Zr2MgO5 (Cmcm, No. 63) by r²SCAN => density 4.42 g/cm³, energy above competing phases 54 meV/atom, cohesive energy 6.91 eV/atom
In3Te4 (C2/m) by HSE => theoretical band gap 0.0 eV
CdAgBa3S3F3 (Pmmn, No. 59) by G0W0 from r2SCAN (with r2SCAN's spin-orbit coupling added) => theoretical least direct gap by G0W0 with spin-orbit coupling 3.01 eV, theoretical excess of the least direct gap over the band gap by G0W0 with spin-orbit coupling 0.00 eV
SnPd5Ti6 (Cmmm, No. 65) by r²SCAN => electrons per atom (filled shells, Sn 5p) 3.2, band centre from the Fermi level (filled shells, Sn 5p) -3.47 eV